Simulation summary

Formula; Symmetry; Case; Functional; Remark; Result
lithium chromate; #148; valence-band holes; HSE06 + SOC; The holes are so heavy that they may hop rather than move in bands, which the calculation assumes; "maximum S²σ/τ at 300 K 5.1 ×10¹⁰ W/(m K² s); maximum S²σ/τ at 600 K 5.1 ×10¹⁰ W/(m K² s); maximum S²σ/τ at 900 K 4.3 ×10¹⁰ W/(m K² s)"
Ba3N6Si2Sr2; #15; n-type conduction; r2SCAN + SOC; -; "maximum S²σ/τ at 300 K 2.9 ×10¹⁰ W/(m K² s); maximum S²σ/τ at 600 K 6.7 ×10¹⁰ W/(m K² s)"
calcium metaniobate; #55; valence-band holes; r2SCAN + SOC; -; "maximum S²σ/τ at 300 K 11 ×10¹⁰ W/(m K² s); maximum S²σ/τ at 600 K 25 ×10¹⁰ W/(m K² s); maximum S²σ/τ at 900 K 36 ×10¹⁰ W/(m K² s)"
PbFCl-type PrOCl; P4/nmm; holes; HSE06 hybrid DFT; -; "maximum S²σ/τ at 300 K 41 ×10¹⁰ W/(m K² s); maximum S²σ/τ at 600 K 58 ×10¹⁰ W/(m K² s); maximum S²σ/τ at 900 K 66 ×10¹⁰ W/(m K² s)"
HgMgO2; #15; n-type conduction; r2SCAN + SOC; -; "maximum S²σ/τ at 300 K 6.4 ×10¹⁰ W/(m K² s); maximum S²σ/τ at 600 K 21 ×10¹⁰ W/(m K² s); maximum S²σ/τ at 900 K 38 ×10¹⁰ W/(m K² s)"
AgS2Y; #156; valence-band holes; HSE06 + SOC; -; "maximum S²σ/τ at 300 K 19 ×10¹⁰ W/(m K² s); maximum S²σ/τ at 600 K 43 ×10¹⁰ W/(m K² s); maximum S²σ/τ at 900 K 72 ×10¹⁰ W/(m K² s)"
Au2K2S4Sn; #2; n-type conduction; HSE06 + SOC; -; "(S²σ/τ)_max at T = 300 K subject to abs(S) ≥ 100 μV/K 2.7 ×10¹⁰ W/(m K² s); (S²σ/τ)_max at T = 600 K subject to abs(S) ≥ 100 μV/K 7.0 ×10¹⁰ W/(m K² s); (S²σ/τ)_max at T = 900 K subject to abs(S) ≥ 100 μV/K 14 ×10¹⁰ W/(m K² s)"
Se5Ti; #63; valence-band holes; r2SCAN + SOC; The undoped crystal's own electrons and holes change the coefficient by 10 μV/K or more up to 10¹⁹ per cm³ at 300 K, up to 10¹⁹ at 600 K and up to 10²⁰ at 900 K, and the second set's often at heavier doping and lower temperature too. Those values, of which some even have their sign reversed, hang on the gap, and on giving electrons and holes the same relaxation time. r2SCAN usually makes a gap too narrow; "maximum S²σ/τ at 300 K 11 ×10¹⁰ W/(m K² s); maximum S²σ/τ at 600 K 16 ×10¹⁰ W/(m K² s); maximum S²σ/τ at 900 K 33 ×10¹⁰ W/(m K² s)"
calcite-type indium borate; -; valence-band holes; r2SCAN + SOC; -; "maximum S²σ/τ at 300 K 40 ×10¹⁰ W/(m K² s); maximum S²σ/τ at 600 K 67 ×10¹⁰ W/(m K² s); maximum S²σ/τ at 900 K 79 ×10¹⁰ W/(m K² s)"
CuS4ScTi; #74; valence-band holes; r2SCAN + SOC; The undoped crystal's own electrons and holes change the coefficient by 10 μV/K or more up to 10²⁰ per cm³ at 300 K, up to 10²⁰ at 600 K and up to 10²⁰ at 900 K, and the second set's often at heavier doping and lower temperature too. Those values hang on the overlap, and on giving electrons and holes the same relaxation time. r2SCAN can close a real gap. HSE06 gives these bands a gap of 0.34 eV; (S²σ/τ)_max at T = 600 K subject to abs(S) ≥ 100 μV/K 26 ×10¹⁰ W/(m K² s)
Ba9Ge4O; I4/m; electrons; r2SCAN + SOC; The undoped crystal's own electrons and holes change the coefficient by 10 μV/K or more up to 10¹⁹ per cm³ at 600 K and up to 10²⁰ at 900 K, and the second set's often at heavier doping and lower temperature too. Those values hang on the gap, and on giving electrons and holes the same relaxation time. r2SCAN usually makes a gap too narrow. HSE06 gives these bands a gap of 0.39 eV; "maximum S²σ/τ at 300 K 6.5 ×10¹⁰ W/(m K² s); maximum S²σ/τ at 600 K 16 ×10¹⁰ W/(m K² s); maximum S²σ/τ at 900 K 22 ×10¹⁰ W/(m K² s)"
As4HfNi3PdTiZr; #6; valence-band holes; HSE06 + SOC; -; "maximum S²σ/τ at 300 K 2.4 ×10¹⁰ W/(m K² s); maximum S²σ/τ at 600 K 4.6 ×10¹⁰ W/(m K² s); maximum S²σ/τ at 900 K 4.4 ×10¹⁰ W/(m K² s)"